MoTe2 (P63/mmc) / derived from a calculation of effective masses (r²SCAN on HSE06+D3's structure, without spin-orbit coupling) / average in-plane hole effective mass (r2SCAN): 1.01 m₀